First-principles data

| Compound | Space group | Method | Lowest zone-center optical phonon frequency (negative if imaginary) [cm^-1] |
|---|---|---|---|
| NbTaVC2 | R3m | PET-OMAD-S (machine-learned potential) | 101.0 |